{"formula": "LiBe3BO5", "sg": "P21", "xc": "r2SCAN, harmonic", "edge wavenumber ratio ν_high/ν_low for the first gap in the r2SCAN lattice vibration spectrum (1 in the absence of a gap)": 1, "DFT-r2SCAN zero point energy [meV atom⁻¹]": 116.8, "DFT (r2SCAN) vibrational entropy at T = 298 K [J/(mol K)]": 72}
{"formula": "Sr2Sc2Ge2O", "sg": "I4/mmm", "xc": "r2SCAN", "energy above hull (E_hull) [meV atom⁻¹]": 0.0, "E_coh per atom [eV atom⁻¹]": 4.77, "electronic DOS g(EF) [per eV per atom]": 0.05, "band value of the electronic specific heat coefficient [mJ/(mol K²)]": 0.77, "ρ_calc [g cm⁻³]": 4.48}
{"formula": "monoclinic EuTiO₃Cl", "sg": "No. 12", "xc": "r2SCAN", "Cv(50 K) [J/(mol K)]": 23.4, "Cv(100 K) [J/(mol K)]": 58.8, "Cv(200 K) [J/(mol K)]": 100.8, "Cv(298 K) [J/(mol K)]": 121.2, "Cv(600 K) [J/(mol K)]": 141.0, "Cv(1000 K) [J/(mol K)]": 146.4}
{"formula": "tetragonal SrMnCoP₂", "sg": "No. 119", "case": "lattice parameters set to SrMnIrP₂ values", "xc": "PBEsol+DMFT", "coefficient of the T-linear term in the electronic heat capacity [mJ/(mol K²)]": 8.090}